Computed values

compound	space group	theory	remark	result
MgTa2N3	P63/mcm	r²SCAN	-	net magnetic moment 0.00 μB/formula unit
LaFe$_4$Sb$_{12}$	No. 204	r²SCAN	-	net magnetic moment 0.00 μB per formula unit
Ba$_3$SrIn	No. 51	r²SCAN	-	magnetic moment 0.00 μB per formula unit
Ba$_3$MgNb$_2$O$_9$	No. 194	r²SCAN	-	magnetic moment 0.00 μB/formula unit
LaMgNi$_4$	No. 216	r²SCAN	-	total magnetic moment 0.7 μB/formula unit
Zr2OsIrSb2	P-4m2	r²SCAN	-	magnetic moment 0.00 μB per formula unit
Ba2P	R-3m	r²SCAN+rVV10	the magnetic order is undecided	net magnetic moment 0.89 μB per formula unit
Ba4Pd2SnO8	Immm	HSE	-	net moment 0.00 μB/formula unit